DFT results

formula & symmetry & functional & result \\
\hline
C$_{16}$H$_{16}$BFeP & P$\bar{1}$ & r²SCAN+rVV10 & P-site V$_{zz}$ -9.91 ×10²¹ V/m²; EFG asymmetry parameter η at the P site 0.22 \\
KTlAgI3 & P21/m & r²SCAN+rVV10 & K-site V$_{zz}$ -0.47 ×10²¹ V/m²; EFG asymmetry parameter η at the K site 0.71; magnitude of C$_Q$(K) 0.683 MHz; frequency of the uppermost K NQR line 0.369 MHz; Tl-site V$_{zz}$ 8.06 ×10²¹ V/m²; EFG asymmetry parameter η at the Tl site 0.26 \\
Pt$_8$CuGa$_2$ & C2/m & r²SCAN & Cu-site V$_{zz}$ -0.92 ×10²¹ V/m²; EFG asymmetry parameter η at the Cu site 0.03; magnitude of C$_Q$(Cu) 4.88 MHz; frequency of the uppermost Cu NQR line 2.44 MHz; Ga-site V$_{zz}$ -5.43 ×10²¹ V/m²; EFG asymmetry parameter η at the Ga site 0.30 \\
HoRh2 & Fd-3m & r²SCAN & Ho-site V$_{zz}$ 0.00 ×10²¹ V/m²; Rh-site V$_{zz}$ -5.68 ×10²¹ V/m²; EFG asymmetry parameter η at the Rh site 0.00 \\
Cu$_2$CdGeTe$_2$Se$_2$ & C2 & r²SCAN+rVV10 & Ge-site V$_{zz}$ -1.52 ×10²¹ V/m²; EFG asymmetry parameter η at the Ge site 0.52; magnitude of C$_Q$(Ge) 7.19 MHz; frequency of the uppermost Ge NQR line 1.17 MHz; Te-site V$_{zz}$ 43.7 ×10²¹ V/m²; EFG asymmetry parameter η at the Te site 0.28 \\
ZrNb$_2$ & P6$_3$/mmc & r²SCAN & Zr-site V$_{zz}$ -0.01 ×10²¹ V/m² \\
C$_{20}$H$_{20}$AgF$_6$N$_4$P & I$\bar{4}$ & r²SCAN+rVV10 & Ag-site V$_{zz}$ 8.98 ×10²¹ V/m²; EFG asymmetry parameter η at the Ag site 0.00; P-site V$_{zz}$ -0.38 ×10²¹ V/m²; EFG asymmetry parameter η at the P site 0.00; N-site V$_{zz}$ -7.84 ×10²¹ V/m²; EFG asymmetry parameter η at the N site 0.30 \\
C$_7$H$_7$FN$_2$S & P2$_1$/c & r²SCAN+rVV10 & S-site V$_{zz}$ 21.9 ×10²¹ V/m²; EFG asymmetry parameter η at the S site 0.38; magnitude of C$_Q$(S) 36.7 MHz; frequency of the uppermost S NQR line 18.8 MHz; F-site V$_{zz}$ 27.3 ×10²¹ V/m²; EFG asymmetry parameter η at the F site 0.16 \\
MnTiO$_3$ (manganese metatitanate) & C2/m & r²SCAN+U & Mn-site V$_{zz}$ 4.43 ×10²¹ V/m²; EFG asymmetry parameter η at the Mn site 0.26; magnitude of C$_Q$(Mn) 35.4 MHz; frequency of the uppermost Mn NQR line 10.5 MHz; Ti-site V$_{zz}$ -3.31 ×10²¹ V/m²; EFG asymmetry parameter η at the Ti site 0.55 \\
CaSc$_2$Pd$_4$Ge$_4$ & Immm & r²SCAN & Ca-site V$_{zz}$ -0.68 ×10²¹ V/m²; EFG asymmetry parameter η at the Ca site 0.55; magnitude of C$_Q$(Ca) 0.673 MHz; frequency of the uppermost Ca NQR line 0.140 MHz; Sc-site V$_{zz}$ -0.93 ×10²¹ V/m²; EFG asymmetry parameter η at the Sc site 0.98 \\
C15H12AuNO2 & P-1 & r²SCAN+rVV10 & N-site V$_{zz}$ -1.14 ×10²¹ V/m²; magnitude of C$_Q$(N) 0.561 MHz; frequency of the uppermost N NQR line 0.517 MHz \\
SrBiInCl6 & P-31c & r²SCAN+rVV10 & Sr-site V$_{zz}$ 2.31 ×10²¹ V/m²; EFG asymmetry parameter η at the Sr site 0.00; magnitude of C$_Q$(Sr) 17.0 MHz; frequency of the uppermost Sr NQR line 2.84 MHz; Bi-site V$_{zz}$ 3.04 ×10²¹ V/m²; EFG asymmetry parameter η at the Bi site 0.00 \\